DFT results

## orthorhombic Mg3Ta2TiOs6 in Cmmm, No. 65
PBEsol results
longitudinal wave velocity of the polycrystalline aggregate: 4.735 km/s
transverse sound velocity v_t of the polycrystalline aggregate: 2.568 km/s
Debye temperature from elastic constants: 345.3 K

## tetragonal TaAgCo2 in P4/mmm, No. 123
PBEsol results
longitudinal wave velocity of the polycrystalline aggregate: 4.904 km/s
transverse sound velocity v_t of the polycrystalline aggregate: 2.487 km/s
Debye temperature from elastic constants: 348.5 K

## orthorhombic Sc3Ir2Ag in Cmmm, No. 65
PBEsol results
longitudinal wave velocity of the polycrystalline aggregate: 4.643 km/s
transverse sound velocity v_t of the polycrystalline aggregate: 2.315 km/s
Debye temperature from elastic constants: 300.1 K

## hexagonal LaTeF in P-6m2, No. 187
PBEsol results
longitudinal wave velocity of the polycrystalline aggregate: 4.399 km/s
transverse sound velocity v_t of the polycrystalline aggregate: 2.453 km/s
Debye temperature from elastic constants: 284.3 K

## cubic Ti4PdPt3Ge4 in P-43m, No. 215
PBEsol results
longitudinal wave velocity of the polycrystalline aggregate: 5.094 km/s
transverse sound velocity v_t of the polycrystalline aggregate: 2.561 km/s
Debye temperature from elastic constants: 331.1 K

## Co4Pt5In in P4/mmm
PBEsol results
longitudinal wave velocity of the polycrystalline aggregate: 4.666 km/s
transverse sound velocity v_t of the polycrystalline aggregate: 2.373 km/s
Debye temperature from elastic constants: 330.2 K

## cubic K2SnTaO6 in Fm-3m, No. 225
SevenNet-l3i5 (machine-learned potential) results
longitudinal wave velocity of the polycrystalline aggregate: 6.653 km/s
transverse sound velocity v_t of the polycrystalline aggregate: 3.601 km/s
Debye temperature from elastic constants: 500.1 K

## monoclinic In2AlP2As in Cm, No. 8
PBEsol results
longitudinal wave velocity of the polycrystalline aggregate: 5.047 km/s
transverse sound velocity v_t of the polycrystalline aggregate: 2.754 km/s
Debye temperature from elastic constants: 315.0 K

## monoclinic ordered In0.25Al0.75N in Pm, No. 6
PBEsol results
longitudinal wave velocity of the polycrystalline aggregate: 8.305 km/s
transverse sound velocity v_t of the polycrystalline aggregate: 4.622 km/s
Debye temperature from elastic constants: 676.7 K

## triclinic HgZn4Te3S2 in P1, No. 1
r2SCAN results
longitudinal wave velocity of the polycrystalline aggregate: 3.915 km/s
transverse sound velocity v_t of the polycrystalline aggregate: 2.081 km/s
Debye temperature from elastic constants: 234.4 K

## orthorhombic BaCaPt2O6 in Amm2, No. 38
PBEsol results
longitudinal wave velocity of the polycrystalline aggregate: 5.133 km/s
transverse sound velocity v_t of the polycrystalline aggregate: 2.624 km/s
Debye temperature from elastic constants: 378.1 K

## cubic K2NbSbO6 in Fm-3m, No. 225
PET-OMAD-S (machine-learned potential) results
longitudinal wave velocity of the polycrystalline aggregate: 7.838 km/s
transverse sound velocity v_t of the polycrystalline aggregate: 4.656 km/s
Debye temperature from elastic constants: 658.8 K